When AgPtAsS2 (Cmc21) is calculated with HSE06, the calculated smallest direct gap is 1.12 eV, the calculated band gap in the presence of spin-orbit coupling is 0.69 eV and the calculated direct gap E_g,dir with spin-orbit coupling included is 1.18 eV. We ran r2SCAN on half-Heusler TiRhSb (F-43m) and found that its calculated smallest direct gap is 1.83 eV and its calculated band gap in the presence of spin-orbit coupling is 0.90 eV. When CaAgScF6 (P42nm) is calculated with HSE06, the calculated smallest direct gap is 5.34 eV and the calculated band gap in the presence of spin-orbit coupling is 5.07 eV. We ran r2SCAN+U on KFeCr2O8 (C2/m) and found that its calculated smallest direct gap is 2.23 eV. We ran HSE06 on AgMg2GaS4 (I-42m) and found that its calculated smallest direct gap is 3.37 eV. When KNaScF5 (C2/c) is calculated with HSE06, the calculated smallest direct gap is 8.78 eV and the calculated band gap in the presence of spin-orbit coupling is 8.77 eV. We ran HSE06 on CsSb (P212121) and found that its calculated smallest direct gap is 1.12 eV, its calculated band gap in the presence of spin-orbit coupling is 1.07 eV and its calculated direct gap E_g,dir with spin-orbit coupling included is 1.07 eV. Measurements on it find a band gap of 0.8 eV. When RbV2O6H (C2/c) is calculated with r2SCAN, the calculated smallest direct gap is 3.54 eV. When Ra2SnTe2S2 (P21/m) is calculated with r2SCAN+rVV10, the calculated smallest direct gap is 1.43 eV and the calculated band gap in the presence of spin-orbit coupling is 1.11 eV. When RbPd3O6 (C2/m) is calculated with r2SCANh, the calculated smallest direct gap is 1.64 eV, the calculated band gap in the presence of spin-orbit coupling is 1.56 eV, the ρ_calc is 5.07 g cm⁻³ and the formation energy with respect to competing phases is -3 meV/atom. We ran HSE06 on SrMnIrO6 (P312) and found that its calculated smallest direct gap is 2.03 eV. When GaI2 (R3c) is calculated with r2SCAN+rVV10, the calculated smallest direct gap is 2.52 eV and the calculated band gap in the presence of spin-orbit coupling is 2.29 eV.